Simulation summary

tetragonal CaNdO2 [I4_1/amd, #141]
functional: r²SCAN, for the best-conducting or the mean polarisation
energy of the lowest plasmon for the best-conducting or the mean polarisation: 2.89 eV

orthorhombic Ca2MgPd2 [Immm, #71]
functional: r²SCAN, for the best-conducting or the mean polarisation
remark: above a zero of ε1 at 2.38 eV that is too damped to count
energy of the lowest plasmon for the best-conducting or the mean polarisation: 7.43 eV

monoclinic Pt5B2 [C2/c, #15], wavelength: 633, thickness: 10
functional: PBEsol, for the best-conducting or the mean polarisation
remark: above a zero of ε1 at 2.36 eV that is too damped to count
energy of the lowest plasmon for the best-conducting or the mean polarisation: 23.35 eV

tetragonal Ti2Ta2In [I4/mmm, #139], wavelength: 555, thickness: 200
functional: PBEsol, for the best-conducting or the mean polarisation
remark: above a zero of ε1 at 0.98 eV that is too damped to count
energy of the lowest plasmon for the best-conducting or the mean polarisation: 18.27 eV

tetragonal Ta2Mo [I4/mmm, #139]
functional: r²SCAN+rVV10, for the best-conducting or the mean polarisation
remark: above a zero of ε1 at 1.81 eV that is too damped to count
energy of the lowest plasmon for the best-conducting or the mean polarisation: 14.52 eV

orthorhombic NdFe2Al [Pmma, #51]
functional: r²SCAN+rVV10, for the best-conducting or the mean polarisation
remark: above a zero of ε1 at 0.60 eV that is too damped to count
energy of the lowest plasmon for the best-conducting or the mean polarisation: 13.88 eV

Zr5Bi [R32]
functional: r²SCAN, for the best-conducting or the mean polarisation
remark: above a zero of ε1 at 0.31 eV that is too damped to count
energy of the lowest plasmon for the best-conducting or the mean polarisation: 16.49 eV